Calculated properties

Compound; Case; Functional; Remark; Result
gallium(III) arsenide; diffusion of the Zn_Ga-V_Ga complex, charge state -4; RPA+ on HSE06's orbitals; "The guest and the vacancy have formal charges of one sign, so they may repel, and be kept together only by the definition; this method missed its lab check"; energy barrier for migration in three dimensions 2.04 eV
1T-tin(IV) sulfide; sulfur on the tin site; DFT-HSE06; further charges may be stable; "ε(1+/0) − E_v 0.26 eV; E_c − ε(1+/0) 2.05 eV"